[r2SCAN+rVV10 with HSE06 band edges] Ba2TiS4 (space group P21/m, No. 11), Ti vacancy: charge-state transition level (2+/0) referenced to the VBM = 1.29 eV, charge-state transition level (2+/0) under the CBM = 2.01 eV, charge-state transition level (0/2-) referenced to the VBM = 1.92 eV, charge-state transition level (0/2-) under the CBM = 1.38 eV, charge-state transition level (2-/4-) referenced to the VBM = 3.08 eV, charge-state transition level (2-/4-) under the CBM = 0.23 eV
[r2SCAN with HSE06 band edges] X2 phase Y2SiO5, O vacancy, site 8f at 0.09 0.5 0.14 (remark: further charges may be stable): charge-state transition level (2+/0) referenced to the VBM = 3.62 eV, charge-state transition level (2+/0) under the CBM = 2.89 eV, charge-state transition level (0/-) referenced to the VBM = 6.05 eV, charge-state transition level (0/-) under the CBM = 0.46 eV, charge-state transition level (-/2-) referenced to the VBM = 6.46 eV, charge-state transition level (-/2-) under the CBM = 0.05 eV
[HSE06] corundum (Al2O3), Li on the Al site (remark: the host may rearrange around Li_Al(+2); the host may rearrange around Li_Al(+1)): charge-state transition level (2+/+) referenced to the VBM = 0.25 eV, charge-state transition level (2+/+) under the CBM = 7.86 eV
[HSE06] Rb2Li2SiO4 (space group P-1), Li vacancy, site 2i at 0.43 0.19 0.44 (remark: further charges may be stable): charge-state transition level (0/-) referenced to the VBM = 0.86 eV, charge-state transition level (0/-) under the CBM = 4.86 eV